Calculated properties

At the PBEsol, harmonic, at constant volume level, Sr₂BiVO₆ (#36) shows a PBEsol harmonic phonon heat capacity C_V at 298 K of 200 J/(mol K). At the PBEsol, harmonic, at constant volume level, La₂Co₁₇ (#166) shows a PBEsol harmonic phonon heat capacity C_V at 298 K of 441 J/(mol K). According to PBEsol, harmonic, at constant volume, hcp Au (#194) has a PBEsol harmonic phonon heat capacity C_V at 298 K of 24.5 J/(mol K). In experiments on Au (phase not stated), the heat capacity is 25.4 J/(mol K) (293 K, listed as c_v). At the PBEsol, harmonic, at constant volume level, GdVB₄ (#55) shows a PBEsol harmonic phonon heat capacity C_V at 298 K of 96.6 J/(mol K). According to PBEsol, harmonic, at constant volume, antiperovskite Nd₃InC has a PBEsol harmonic phonon heat capacity C_V at 298 K of 117.5 J/(mol K). According to PBEsol, harmonic, at constant volume, Rb₂In₂As₂O (#12) (element: In) has a PBEsol harmonic phonon heat capacity C_V at 298 K of 165.9 J/(mol K). According to PBEsol, harmonic, at constant volume, Ba₄In₁₀Sn₁₃ (#217) (element: Ba) has a PBEsol harmonic phonon heat capacity C_V at 298 K of 659 J/(mol K). According to PBEsol, harmonic, at constant volume, GdNi₇O₁₂ (#204) has a PBEsol harmonic phonon heat capacity C_V at 298 K of 380 J/(mol K). At the PBEsol, harmonic, at constant volume level, ZnTeO₄ (#13) (element: Te) shows a PBEsol harmonic phonon heat capacity C_V at 298 K of 113.4 J/(mol K). At the PBEsol, harmonic, at constant volume level, Co₂P (#225) shows a PBEsol harmonic phonon heat capacity C_V at 298 K of 63.0 J/(mol K). When Co2P (Pnma) is measured, the heat capacity is 64.8 J/(mol K) (298 K). According to PBEsol, harmonic, at constant volume, NiAs-type ScTe (element: Te) has a PBEsol harmonic phonon heat capacity C_V at 298 K of 47.6 J/(mol K). At the PBEsol, harmonic, at constant volume level, LaHg₃ (#194) shows a PBEsol harmonic phonon heat capacity C_V at 298 K of 98.8 J/(mol K). At the PBEsol, harmonic, at constant volume level, CaPb3 (Pm-3m) shows a PBEsol harmonic phonon heat capacity C_V at 298 K of 98.4 J/(mol K). At the PBEsol, harmonic, at constant volume level, fcc Pt (element: Pt) shows a PBEsol harmonic phonon heat capacity C_V at 298 K of 24.2 J/(mol K). In the lab, it shows a heat capacity of 25.9 J/(mol K) (historical 1819 measurement). At the PBEsol, harmonic, at constant volume level, Sc₂MoO₆ (#136) shows a PBEsol harmonic phonon heat capacity C_V at 298 K of 171.0 J/(mol K). According to PBEsol, harmonic, at constant volume, LuNbC₂ (#166) has a PBEsol harmonic phonon heat capacity C_V at 298 K of 75.6 J/(mol K).